InScSe3 [P63/mmc]
functional: SevenNet-0 (machine-learned potential)
conventional cell volume (10 atoms): 273.9 Å³

CaZnPH [R-3m]
functional: PBEsol+D3(BJ)
cell volume (hexagonal axes): 373.6 Å³
number of formula units Z: 6

Bi5Sb3 [R3m]
functional: PBE+rVV10L
conventional cell volume (hexagonal axes, 24 atoms): 818.6 Å³

Ni2Ga3Sb [R3m]
functional: r²SCAN
cell volume V (hexagonal axes): 290.5 Å³
number of atoms in the cell: 18

InB4NP4 [R3m]
functional: HSE06
volume of the conventional unit cell (hexagonal axes, Z = 3): 373.2 Å³

ZnCl2 [P42/nmc]
functional: r2SCAN+D3(BJ)
unit cell volume: 142.7 Å³
number of atoms in the cell: 6

HfSi2 [P2_1/m]
functional: PBEsol
unit cell volume (Z = 2): 95.20 Å³

Cs3OI [Pm-3m]
functional: N12
unit cell volume: 204.4 Å³
number of formula units Z: 1
volume per atom: 40.87 Å³

Na2CaPbO4 [C2/m]
functional: r²SCAN
unit cell volume (16 atoms): 214.4 Å³
volume per atom: 13.40 Å³

NaSbF6 [R-3]
functional: r²SCAN
cell volume (hexagonal axes): 363.1 Å³
number of atoms in the cell: 24
volume per atom: 15.13 Å³

Hf2ZrNbN4 [P3m1]
functional: r2SCAN+rVV10
volume of the unit cell (8 atoms): 91.41 Å³

Pb5Se2Te3 [R-3m]
functional: r²SCAN
cell volume V (hexagonal axes): 978.4 Å³
number of formula units Z: 3

AuBiO2 [P6_3/mmc]
functional: PBEsol
unit cell volume: 145.9 Å³
number of atoms in the cell: 8

Ru3IrO8 [C2/m]
functional: r²SCAN
cell volume V: 252.2 Å³
number of atoms in the cell: 24
volume per atom: 10.51 Å³

Hg4MgSe4Te [Imm2]
functional: r2SCAN+rVV10
cell volume (20 atoms): 592.8 Å³

MgHg3Se4 [Pc]
functional: r²SCAN
cell volume (16 atoms): 460.1 Å³